Simulation summary

Formula  Space group  Theory  CIE 1976 lightness  a* coordinate in CIELAB color space  b* value  Chroma (C*ab)
Sc4SiC2Sb  P-6m2  DFT (r2SCAN)  78  1  6  6
Hf4InGeC2  P-6m2  DFT (r2SCAN)  76  1  4  5
Nb3Cr2Ru  P4/mmm  DFT (r2SCAN)  82  -1  1  2
Mg5Pd6P  Cmmm  DFT (r2SCAN)  78  2  8  9
Mg3AuZn8  R3m  DFT (r2SCAN)  90  0.00  -1  1
La2Cu4InGa3  P-4m2  DFT (r2SCAN)  77  2  4  4
HfTiSi  P-62m  DFT (r2SCAN)  76  3  11  11
Pt5Cu2Sn  Pbam  DFT (r2SCAN)  85  0.00  6  7
Ba2La4As3O2  I4/mmm  r2SCAN+rVV10  57  0.00  -13  13
Pd3Te8  R-3  r2SCAN+rVV10  82  0.00  1  1
TiRh2Zn  Fm-3m  DFT (r2SCAN)  73  9  -11  15
YRu2GeSi  I4mm  DFT (r2SCAN)  73  -1  8  8
AuTa2Se6  C2/m  r2SCAN+rVV10  67  -1  -1  1
NbRh6Pt2  C2/m  DFT (r2SCAN)  88  0.00  2  2
La2Ag3AuZn4  P-4m2  DFT (r2SCAN)  86  -3  5  6
Zr5Bi  Cmmm  DFT (r2SCAN)  78  -2  -2  3
ScZr3Al2  Pnma  DFT (r2SCAN)  80  -1  3  3
Y3Sc2Ag3  Immm  DFT (r2SCAN)  76  4  5  6
BaSr3Ni  I4mm  r2SCAN+rVV10  81  -2  4  4
Ru5Pt  P-62m  DFT (r2SCAN)  88  1  0.00  1
Zr2WZn  P4/mmm  DFT (r2SCAN)  74  2  -3  4
Ti4Nb5In2  C2/m  DFT (r2SCAN)  80  1  4  4
Y4Rh3Ga  Pmm2  DFT (r2SCAN)  79  0.00  4  4
Al  P-62m  DFT (r2SCAN)  97  0.00  0.00  0.00